Task: estimate the GGA-PBEsol result for RePtFe2 (C2/m) (remark: not the ground state).
Answer: cell volume 198.6 Å³, number of atoms in the cell 16 and volume per atom 12.41 Å³